Computed values

formula  space group  functional  energy above the ground-state hull [meV/atom]  D(E_F) [per eV per atom]  band value of the electronic specific heat coefficient [mJ/(mol K²)]  calculated density [g/cm3]  formation energy per atom including spin-orbit coupling [eV atom⁻¹]
hexagonal FrN4  P6/mmm  r2SCAN+rVV10  0.0  0.43  5.05  4.45  -0.209